Computed values

## M'-TaEuO4, at 300 K
r²SCAN results
a-axis lattice thermal conductivity: 7.9 W/mK
lattice thermal conductivity along the b axis: 5.7 W/mK
κph ∥ c: 8.5 W/mK

## trigonal Hf5K4O12 [P-3m1, #164], at 600 K
r²SCAN results
a-axis lattice thermal conductivity: 2.4 W/mK
lattice thermal conductivity along the b axis: 2.4 W/mK
κph ∥ c: 1.8 W/mK

## tetragonal VSbO4 [I4_1md, #109], at 600 K
r²SCAN results
lattice thermal conductivity (kL): 13 W/mK
phonon thermal conductivity of the isotopically pure crystal: 13 W/mK
lattice thermal conductivity of a polycrystal with 100 nm grains: 8.5 W/mK
thermal diffusivity α (lattice only): 3.8 mm²/s
heat capacity at constant volume (Cv): 3.44 MJ/(m³ K)
heat-capacity-weighted mean anharmonic linewidth relative to frequency (%): 1.7

## monoclinic MnCa2SbO6 [P2_1/m, #11], at 300 K
r2SCAN+U results
a-axis lattice thermal conductivity: 4.4 W/mK
lattice thermal conductivity along the b axis: 5.7 W/mK
κph ∥ c: 4.4 W/mK

## cubic RhZrAs [F-43m, #216], at 600 K
r²SCAN results
lattice thermal conductivity (kL): 11 W/mK
phonon thermal conductivity of the isotopically pure crystal: 11 W/mK
lattice thermal conductivity of a polycrystal with 100 nm grains: 8.0 W/mK
thermal diffusivity α (lattice only): 4.9 mm²/s
heat capacity at constant volume (Cv): 2.18 MJ/(m³ K)
heat-capacity-weighted mean anharmonic linewidth relative to frequency (%): 0.72

## rhombohedral FeYSr3O6 [R-3c, #167], at 600 K
r2SCAN+U results
lattice thermal conductivity (kL): 2.9 W/mK
phonon thermal conductivity of the isotopically pure crystal: 2.9 W/mK
lattice thermal conductivity of a polycrystal with 100 nm grains: 2.5 W/mK
thermal diffusivity α (lattice only): 1.0 mm²/s
heat capacity at constant volume (Cv): 2.76 MJ/(m³ K)
heat-capacity-weighted mean anharmonic linewidth relative to frequency (%): 6.0

## trigonal IrRuMgO6 [P-31c, #163], at 300 K
r²SCAN results
remark: metallic, and in good metals electrons carry most of the heat; the lattice part leaves out scattering by electrons, so may be too high
lattice thermal conductivity (kL): 20 W/mK
phonon thermal conductivity of the isotopically pure crystal: 20 W/mK
lattice thermal conductivity of a polycrystal with 100 nm grains: 9.4 W/mK
thermal diffusivity α (lattice only): 6.7 mm²/s
heat capacity at constant volume (Cv): 3.01 MJ/(m³ K)
heat-capacity-weighted mean anharmonic linewidth relative to frequency (%): 0.88

## Mn2VSe4 [C2/m], at 600 K
r²SCAN results
remark: metallic, and in good metals electrons carry most of the heat; the lattice part leaves out scattering by electrons, so may be too high
lattice thermal conductivity (kL): 1.2 W/mK
phonon thermal conductivity of the isotopically pure crystal: 1.2 W/mK
lattice thermal conductivity of a polycrystal with 100 nm grains: 1.1 W/mK
thermal diffusivity α (lattice only): 0.62 mm²/s
heat capacity at constant volume (Cv): 2.00 MJ/(m³ K)
heat-capacity-weighted mean anharmonic linewidth relative to frequency (%): 5.9